DFT results

r2SCAN shifted to the HSE06 gap predicts that CsPoF6 (R-3m) has an optical absorption coefficient for vertical transitions at a wavelength of 589 nm of 0.00 per μm.

r2SCAN+rVV10 shifted to the HSE06 gap predicts that Na3AsSe4 (I-43m) has an optical absorption coefficient for vertical transitions at a wavelength of 589 nm of 0.29 per μm and an ideal solar cell efficiency for a 0.5 μm thick absorber with direct absorption only of 9.5 %.

r2SCAN shifted to the HSE06 gap gives ZnRh2Se4 (Fd-3m) an optical absorption coefficient for vertical transitions at a wavelength of 589 nm of 21 per μm and an ideal solar cell efficiency for a 0.5 μm thick absorber with direct absorption only of 24.4 %.

r2SCAN shifted to the HSE06 gap predicts that K2UTcO6 (Fm-3m) has an optical absorption coefficient for vertical transitions at a wavelength of 589 nm of 0.00 per μm and an ideal solar cell efficiency for a 0.5 μm thick absorber with direct absorption only of 8.4 %.

r2SCAN+rVV10 shifted to the HSE06 gap gives Bi5CuS8 (F-43m) an optical absorption coefficient for vertical transitions at a wavelength of 589 nm of 7.2 per μm and an ideal solar cell efficiency for a 0.5 μm thick absorber with direct absorption only of 21.2 %.